| Formula | Symmetry | Case | Theory | Remark | Result | experiment |
|---|---|---|---|---|---|---|
| Nb6Si5 | Ibam | - | r2SCAN, for the best-conducting or the mean polarisation | above a zero of ε1 at 1.14 eV that is too damped to count | lowest plasmon energy for the electric field along the most conductive direction or averaged over directions 20.84 eV | - |
| La4Rh3 | R-3m | - | DFT (r2SCAN) | - | N(E_F) 0.36 per eV per atom | - |
| AuRhO2 | P63/mmc | - | DFT (r2SCAN) | - | ab-plane effective electron mass 0.62 m0; conduction-band effective mass along c 0.48 m0 | - |
| Ba4Pd2Cu | Cm | - | DFT (r2SCAN) | - | maximum ρλ over the transport axes 61.4 ×10⁻¹⁶ Ω m² | - |
| KNa2LaI6 | R3 | +1.5% biaxial strain parallel to (0001) | DFT (r2SCAN) | - | volume per atom 44.2 A^3/atom | - |
| LiAuBr4 | P2_1/c | - | r2SCAN+rVV10 | - | NN Au–Br separation 2.46 angstrom; NN Li–Br separation 2.75 angstrom | - |
| Ag2CdSiTe2Se2 | Fmm2 | - | r2SCAN with spin–orbit coupling | The undoped crystal's own electrons and holes change the coefficient by 10 μV/K or more up to 10¹⁸ per cm³ at 600 K and up to 10¹⁹ at 900 K, and the second set's often at heavier doping and lower temperature too. Those values, of which some even have their sign reversed, hang on the gap, and on giving electrons and holes the same relaxation time. r2SCAN usually makes a gap too narrow. HSE06 gives these bands a gap of 0.91 eV | Seebeck coefficient S_a of the undoped material at 300 K -205 uV/K; Seebeck coefficient S_a of the undoped material at 600 K -51 uV/K; Seebeck coefficient S_a of the undoped material at 900 K -13 uV/K; Seebeck coefficient along b at zero doping and T = 300 K -639 uV/K; Seebeck coefficient along b at zero doping and T = 600 K -355 uV/K; Seebeck coefficient along b at zero doping and T = 900 K -264 uV/K | - |
| amorphous 24Ta2O5-9.3Bi2O3-66.7TeO2 (mol%) | - | - | r2SCAN+rVV10 | a learned potential made the glass | material density 6.79 g/cc | - |
| LaMn2Ge2 | I4/mmm | - | r2SCAN with spin–orbit coupling | - | magnetocrystalline anisotropy constant 0.63 MJ/m³ | magnetic anisotropy constant = 0.225 MJ/m³ (single crystal, 0 K, magnetization) |
| Cu2HgI3Br | Cm | - | r2SCAN+rVV10 | - | effective mass of electrons 0.26 m0 | - |
| RbBiSTe | R3m | - | DFT (r2SCAN) | doubtful | m_h* (harmonic average over directions) 0.925 m0 | - |
| KSc2F7 | Cmmm | native F interstitial, at the allowed chemical potentials that minimize its formation energy | r2SCAN with HSE06 band edges | - | E_f(q = +1, E_F = E_VBM) 0.59 eV; E_f(q = 0, E_F = E_VBM) 1.25 eV; E_f(q = -1, E_F = E_VBM) 3.39 eV | - |